When LiMoF6 [R-3] is calculated with DFT (r2SCAN) (remark: the magnetic order is undecided), the magnetic moment is 1.00 μB/formula unit.
When Li3La4ZnSbO4Te3 [Cm] is calculated with DFT (r2SCAN), the magnetic moment is 0.00 μB/formula unit.
When Ba1 S3 Sn1 [#14] is calculated with r2SCAN+rVV10, the magnetic moment is 0.00 μB/formula unit.
We ran DFT (r2SCAN) on Au1 Li5 N2 [#164] and found that its magnetic moment is 0.00 μB/formula unit.
When CuMn2AlO6 [C2/m] is calculated with r2SCAN+U (remark: the magnetic order is undecided), the magnetic moment is 6.0 μB/formula unit.
When F5 Mg1 Ti1 [#15] is calculated with r2SCAN+U, the magnetic moment is 0.00 μB/formula unit.
We ran DFT (PBEsol) on Cu1 F4 Sr1 [#88] (remark: other calculations of this phase find no net moment) and found that its magnetic moment is 1.00 μB/formula unit.
We ran DFT (PBEsol) on B1 Li1 O2 [#33] and found that its magnetic moment is 0.00 μB/formula unit.